Calculated properties

Within SCAN, FeCoSi$_2$ (P4/mmm) (remark: another spin order may be lower) is found to have a total magnetic moment of 1.13 μB/formula unit.
Ni$_7$Ag (Fm$\bar{3}$m) was studied in DFT-LDA (remark: another spin order may be lower), where its total magnetic moment equals 3.80 μB/formula unit.
Within r2SCAN meta-GGA, Ga$_2$Ti$_4$N$_3$ (P$\bar{3}$m1) is found to have a total magnetic moment of 0.00 μB/formula unit.
YMn2AlO2(BO3)2 (Pc) was studied in r²SCAN+U, where its total magnetic moment equals 0.00 μB/formula unit.
Ni$_3$CdZn$_2$Al$_{12}$ (I4/mcm) was studied in r2SCAN meta-GGA, where its total magnetic moment equals 0.00 μB/formula unit.
CeIrGe (Pnma) was studied in r2SCAN meta-GGA, where its total magnetic moment equals 0.86 μB/formula unit.
Cs$_2$BrCl (R$\bar{3}$m) was studied in r2SCAN meta-GGA, where its total magnetic moment equals 0.00 μB/formula unit.
RbHgAsO$_4$ (I$\bar{4}$) was studied in HSE06 hybrid DFT, where its total magnetic moment equals 0.00 μB/formula unit.